Task: estimate the HSE06 result for Se in place of Ge or Si at the interface of Si0.5Ge0.5 on Si(110) (1.19×10¹⁴ per cm²) (remark: the alloy is an ordered stand-in).
Answer: energy relative to the main interface site (in place of Si, in the interior of Si) 0.05 eV, energy relative to the main interface site (in place of Ge, in the first atomic layer of Si0.5Ge0.5) 0.00 eV, energy relative to the main interface site (in place of Ge, in the second atomic layer of Si0.5Ge0.5) 0.02 eV and energy relative to the main interface site (in place of Ge, in the interior of Si0.5Ge0.5) -0.02 eV

Q: What does r2SCAN give for H interstitial at the interface between Ti3SiC2(0001) and 4H-SiC(0001) (3.05×10¹⁴ per cm²) (remark: a nearly equal site gives another shift; an idealized interface; this method failed its lab check on Si and Ge)?
A: The energy relative to the main interface site (as an interstitial, in the interior of 4H-SiC) is 2.41 eV, the energy relative to the main interface site (as an interstitial, in the interface) is 0.00 eV and the energy relative to the main interface site (as an interstitial, in the interior of Ti3SiC2) is 0.04 eV.

Q: What does r2SCAN give for type-A NiSi2(111)/Si(111) interface with B substituted for Si (1.95×10¹⁴ per cm²) (remark: a lone dopant may differ; an idealized interface; this method failed its lab check)?
A: The energy relative to the main interface site (in place of Si, in the interior of NiSi2) is 0.69 eV.